DFT results

formula & symmetry & functional & unit cell volume (Z = 1) [Å³] \\
\hline
Mn$_{2}$CoInC & #123 & DFT (r2SCAN) & 63.75 \\